First-principles data

Co1 Ni14 Pt1 [Amm2] / DFT-r2SCAN / energy above the hull (EAH) 29 meV atom⁻¹ / cohesive energy (E$_{coh}$) 4.72 eV atom⁻¹ / density of states at the Fermi energy 1.11 per eV per atom / band value of the electronic specific heat coefficient 41.9 mJ/(mol K²) / mass density 10.21 g/cm³ / E$_{form}$ (SOC) 0.003 eV atom⁻¹
Hf1 P2 S6 [P4$_{2}$/m] / DFT-r2SCAN / vibrational contribution to the entropy at 50 K 28.8 J/(mol K) / vibrational contribution to the entropy at 100 K 81.0 J/(mol K) / vibrational contribution to the entropy at 200 K 173.7 J/(mol K) / vibrational contribution to the entropy at 298 K 244.8 J/(mol K) / vibrational contribution to the entropy at 600 K 387.0 J/(mol K) / vibrational contribution to the entropy at 1000 K 497.7 J/(mol K)
Fe1 Sc3 [Pnma] / DFT-r2SCAN / energy above the hull (EAH) 111 meV atom⁻¹ / cohesive energy (E$_{coh}$) 4.14 eV atom⁻¹ / density of states at the Fermi energy 0.55 per eV per atom / band value of the electronic specific heat coefficient 5.20 mJ/(mol K²) / mass density 3.81 g/cm³
H3 Ir1 Lu1 [Cmcm] / DFT-r2SCAN / energy above the hull (EAH) 0.0 meV atom⁻¹ / cohesive energy (E$_{coh}$) 4.39 eV atom⁻¹ / density of states at the Fermi energy 0.07 per eV per atom / band value of the electronic specific heat coefficient 0.85 mJ/(mol K²) / mass density 12.85 g/cm³ / E$_{form}$ (SOC) -0.692 eV atom⁻¹
Lu1 Se2 Tl1 [R-3m] / DFT-PBEsol / frequency of the lowest Γ-point optical mode (negative values denote imaginary frequencies) 43.48 cm^-1 / average linear CTE at room temperature 17.27 ×10⁻⁶ K⁻¹ / α$_{⊥c}$(300 K) 13.25 ×10⁻⁶ K⁻¹ / c-axis coefficient of thermal expansion (CTE) at room temperature 25.32 ×10⁻⁶ K⁻¹ / Grüneisen γ(300 K) 1.599 / C$_{P}$(T = 300 K) 99.88 J/(mol K)
Au7In3 with Ag on 4 of 42 Au sites and Bi on 4 of 18 In sites / DFT-r2SCAN (remark: it fails the test of stability) / (V$_{compound}$ − V$_{elements}$)/V$_{elements}$ -4.71 % / formation energy relative to the pure elements -0.1137 eV/atom / decomposition energy (compound minus competing phases) 0.0188 eV/atom
In8 Ir1 O8 [Fm-3m] / DFT-r2SCAN / energy above the hull (EAH) 47 meV atom⁻¹ / cohesive energy (E$_{coh}$) 4.35 eV atom⁻¹ / density of states at the Fermi energy 0.45 per eV per atom / band value of the electronic specific heat coefficient 18.2 mJ/(mol K²) / mass density 7.62 g/cm³ / E$_{form}$ (SOC) -1.460 eV atom⁻¹
CaF2-type nickel disilicide (NiSi2) / r²SCAN, quasi-harmonic to first order, at constant pressure, with the electrons' part, if any / r2SCAN-calculated heat capacity Cp at room temperature 65.4 J/(mol K)
C1 O1 Ti4 [I4$_{1}$md], (1 1 0) face, 4.9 Å slab / PBEsol+DMFT / Sommerfeld parameter γ 25.434 mJ/(mol K²)
Be1 Cd1 S2 [Pna2$_{1}$] / DFT-r2SCAN / vibrational contribution to the entropy at 50 K 11.6 J/(mol K) / vibrational contribution to the entropy at 100 K 32.0 J/(mol K) / vibrational contribution to the entropy at 200 K 71.2 J/(mol K) / vibrational contribution to the entropy at 298 K 102.0 J/(mol K) / vibrational contribution to the entropy at 600 K 165.2 J/(mol K) / vibrational contribution to the entropy at 1000 K 214.8 J/(mol K)
Co4 Cu1 Ta1 [F-43m], (001) biaxial strain, ε = +1.5% / PBEsol+DMFT / Sommerfeld parameter γ 39.708 mJ/(mol K²)
Al3 Co1 La3 Si2 [P-62m] / PBEsol+DMFT / Sommerfeld parameter γ 8.748 mJ/(mol K²)
Si5 Sn1 [Cmc2$_{1}$] / PET-OMAD-S (machine-learned potential) / frequency of the lowest Γ-point optical mode (negative values denote imaginary frequencies) 40.40 cm^-1 / average linear CTE at room temperature 1.411 ×10⁻⁶ K⁻¹ / Grüneisen γ(300 K) 0.188 / C$_{P}$(T = 300 K) 126.60 J/(mol K) / third-law entropy at 298.15 K 151.56 J/(mol K)
Ga2 In1 Pd8 [C2/m] / DFT-r2SCAN / energy above the hull (EAH) 35 meV atom⁻¹ / cohesive energy (E$_{coh}$) 4.23 eV atom⁻¹ / density of states at the Fermi energy 0.36 per eV per atom / band value of the electronic specific heat coefficient 9.2 mJ/(mol K²) / mass density 10.95 g/cm³
C5 Mo1 Zr4 [R-3m] / DFT-r2SCAN / energy above the hull (EAH) 53 meV atom⁻¹ / cohesive energy (E$_{coh}$) 7.43 eV atom⁻¹ / density of states at the Fermi energy 0.24 per eV per atom / band value of the electronic specific heat coefficient 5.6 mJ/(mol K²) / mass density 6.96 g/cm³
α-caesium tetraiodocadmate (Cs2CdI4) / r²SCAN+rVV10 / vibrational contribution to the entropy at 50 K 135.1 J/(mol K) / vibrational contribution to the entropy at 100 K 237.3 J/(mol K) / vibrational contribution to the entropy at 200 K 352.1 J/(mol K) / vibrational contribution to the entropy at 298 K 420.7 J/(mol K) / vibrational contribution to the entropy at 600 K 542.5 J/(mol K) / vibrational contribution to the entropy at 1000 K 631.4 J/(mol K)
Al7 Au2 Y3 [R-3m] / DFT-r2SCAN / energy above the hull (EAH) 20 meV atom⁻¹ / cohesive energy (E$_{coh}$) 4.34 eV atom⁻¹ / density of states at the Fermi energy 0.35 per eV per atom / band value of the electronic specific heat coefficient 10.0 mJ/(mol K²) / mass density 6.10 g/cm³ / E$_{form}$ (SOC) -0.656 eV atom⁻¹
Al4 Ca2 In1 Pt3 [P-4m2] / DFT-r2SCAN / energy above the hull (EAH) 91 meV atom⁻¹ / cohesive energy (E$_{coh}$) 4.69 eV atom⁻¹ / density of states at the Fermi energy 0.45 per eV per atom / band value of the electronic specific heat coefficient 10.6 mJ/(mol K²) / mass density 7.54 g/cm³ / E$_{form}$ (SOC) -0.882 eV atom⁻¹
amorphous Ni61Si23Mg16 / DFT-r2SCAN (remark: a learned potential made the glass) / S$_{vib}$ at room temperature 3.27 k_B per atom / zero-point energy 42.4 meV atom⁻¹
Al2 Ir1 Ta1 [P4/mmm] / DFT-r2SCAN / energy above the hull (EAH) 74 meV atom⁻¹ / cohesive energy (E$_{coh}$) 6.24 eV atom⁻¹ / density of states at the Fermi energy 0.23 per eV per atom / band value of the electronic specific heat coefficient 2.16 mJ/(mol K²) / mass density 11.85 g/cm³ / E$_{form}$ (SOC) -0.658 eV atom⁻¹
Au1 La4 P1 S2 [P2/m] / r²SCAN+rVV10 / energy above the hull (EAH) 90 meV atom⁻¹ / cohesive energy (E$_{coh}$) 5.65 eV atom⁻¹ / density of states at the Fermi energy 0.66 per eV per atom / band value of the electronic specific heat coefficient 12.48 mJ/(mol K²) / mass density 6.53 g/cm³ / E$_{form}$ (SOC) -1.858 eV atom⁻¹
Ag1 Cs1 N2 O6 [C2/m] / DFT-r2SCAN / heat capacity at constant volume (50 K) 77 J/(mol K) / heat capacity at constant volume (100 K) 119 J/(mol K) / heat capacity at constant volume (200 K) 147 J/(mol K) / heat capacity at constant volume (298 K) 168 J/(mol K) / heat capacity at constant volume (600 K) 211 J/(mol K) / heat capacity at constant volume (1000 K) 232 J/(mol K)
Cu12 Ga3 Mn1 [P4/mmm] / DFT-r2SCAN / energy above the hull (EAH) 29 meV atom⁻¹ / cohesive energy (E$_{coh}$) 3.73 eV atom⁻¹ / density of states at the Fermi energy 0.29 per eV per atom / band value of the electronic specific heat coefficient 10.9 mJ/(mol K²) / mass density 8.73 g/cm³
B6 Gd2 Re1 [Pbam] / DFT-r2SCAN / energy above the hull (EAH) 0.0 meV atom⁻¹ / cohesive energy (E$_{coh}$) 6.47 eV atom⁻¹ / density of states at the Fermi energy 0.23 per eV per atom / band value of the electronic specific heat coefficient 4.86 mJ/(mol K²) / mass density 9.45 g/cm³ / E$_{form}$ (SOC) -0.604 eV atom⁻¹
Cu1 Ti1 Zr2 [P4/mmm], (100) biaxial strain, ε = +1% / PBEsol+DMFT / Sommerfeld parameter γ 7.424 mJ/(mol K²)
CmCuZnAs$_{2}$ [P3m1] / DFT-r2SCAN / energy above the hull (EAH) 0.0 meV atom⁻¹ / cohesive energy (E$_{coh}$) 3.73 eV atom⁻¹ / density of states at the Fermi energy 0.04 per eV per atom / band value of the electronic specific heat coefficient 0.11 ×10⁻⁴ k_B/K per atom / mass density 8.73 g/cm³ / total magnetic moment 7 μB per formula unit
IrV3Te8 [C2/m] / r²SCAN+rVV10 / energy above the hull (EAH) 85 meV atom⁻¹ / cohesive energy (E$_{coh}$) 3.95 eV atom⁻¹ / density of states at the Fermi energy 0.37 per eV per atom / band value of the electronic specific heat coefficient 10.3 mJ/(mol K²) / mass density 7.28 g/cm³ / E$_{form}$ (SOC) -0.405 eV atom⁻¹
Au5 Zn4 Zr1 [P4/mmm] / DFT-r2SCAN / energy above the hull (EAH) 27 meV atom⁻¹ / cohesive energy (E$_{coh}$) 3.18 eV atom⁻¹ / density of states at the Fermi energy 0.30 per eV per atom / band value of the electronic specific heat coefficient 7.1 mJ/(mol K²) / mass density 13.51 g/cm³ / E$_{form}$ (SOC) -0.327 eV atom⁻¹
ordered Na$_{4.5}$Li$_{1.5}$Fe$_{3}$P$_{4}$O$_{16}$ [R3] / a learned potential, harmonic, at constant volume, without any electrons' part, on a structure that the potential relaxed and DFT didn't / MLIP harmonic C$_{V}$(298 K) 508 J/(mol K)
dimanganese boride (Mn2B) [I4/mcm] / PBEsol+DMFT / Sommerfeld parameter γ 7.395 mJ/(mol K²) [measured: Mn2B (phase not stated): Sommerfeld coefficient 13.761 mJ/(mol K²)]
As1 Ca1 P3 Pd2 [Imm2] / PBEsol+DMFT / Sommerfeld parameter γ 1.113 mJ/(mol K²)
SrRu4P3 [P4/mmm] / DFT-r2SCAN / energy above the hull (EAH) 69 meV atom⁻¹ / cohesive energy (E$_{coh}$) 5.40 eV atom⁻¹ / density of states at the Fermi energy 0.64 per eV per atom / band value of the electronic specific heat coefficient 12.08 mJ/(mol K²) / mass density 7.30 g/cm³